Simulation summary

formula	theory	high-to-low edge ratio of the lowest vibrational band gap in r2SCAN with a Hubbard U correction (1 if no gap exists)	vibrational zero-point energy at the r2SCAN+U level [meV per atom]	phonon entropy at 298 K calculated with r²SCAN+U [J/(mol K)]	volumetric specific heat at 298 K from r2SCAN+U harmonic phonons [MJ/(m³·K)]	lab value
monoclinic Li₂TiO₃	r2SCAN+U, harmonic	1	72.0	92.4	3.49	standard entropy = 91.8 J/(mol K) (298.15 K)